First-principles data

rhombohedral SnGeO₃ (R3̄) by r²SCAN => net magnetic moment 0.00 μB per formula unit
SrCa7Mn5Ti3O22 (P1) by r2SCAN+U => net magnetic moment 3.00 μB/formula unit
YNi2TaO6 (R3) by PBEsol => net moment m per formula unit 0.00 μ_B
tetragonal Pt₂NiCo (I4/mmm) by r²SCAN => magnetic moment 3.86 μB/formula unit
tetragonal Ni₁₂PtSn₃ (P4/mmm) by PBEsol (remark: another spin order may be lower) => total magnetic moment 1.09 μB per formula unit
hexagonal Rh₃Th₇ (P6₃mc) by BLYP => net magnetic moment 0.00 μB/formula unit
RaCr2VO6 (Cmc21) by r2SCAN+U => net moment 0.00 μB/formula unit
cubic Mn₂RbKF₆ (Fm3̄m) by PBEsol (remark: not the ground state) => magnetic moment per formula unit 10.0 μB
monoclinic Li₈Sb₂S₇ (P2) by r²SCAN => total magnetic moment per formula unit 0.00 μB
hexagonal CrAs (P6₃/mmc) by r²SCAN => net moment per formula unit 0.00 μB
InS (P-6m2) by rev-vdW-DF2 => magnetic moment 0.00 μB per formula unit
Li2CaSi (Fm-3m) by PBEsol => total magnetic moment 0.00 μB/formula unit
cubic Co₃O₄ by r²SCAN => net moment m per formula unit 0.00 μ_B
orthorhombic RbCsF₂ (Pnma) by r²SCAN => magnetic moment 0.00 μB/formula unit
monoclinic ZrF₄ (P2₁/c) by r²SCAN => magnetic moment 0.00 μB/formula unit
K3FeO2 (P41212) by r²SCAN => total magnetic moment 0.00 μB per formula unit
trigonal V₂Pd₄O₉ (P3̄c1) by r2SCAN+U => magnetic moment 0.00 μB per formula unit
MoGeAs (C2/m) by HSE06 => net magnetic moment 0.00 μB per formula unit
rhombohedral Ge₃Te₄ (R3̄m) by r2SCAN+rVV10 => net magnetic moment 0.00 μB per formula unit
rhombohedral VPaCd₂O₆ (R3) by r²SCAN => magnetic moment 2.0 μB/formula unit
tetragonal SnTh₅Si₂ (I4/mcm) by r²SCAN => magnetic moment 0.00 μB/formula unit
tetragonal MnBa₂TeO₆ (P4/mmm) by HSE06 (remark: another spin order may be lower) => total magnetic moment 4.22 μB/formula unit
L12 NbZn3 (Pm-3m) by PBEsol => net moment 0.00 μB/formula unit
MgNiN (P-6m2) by r2SCAN+rVV10 (remark: the magnetic order is undecided) => net magnetic moment 0.00 μB/formula unit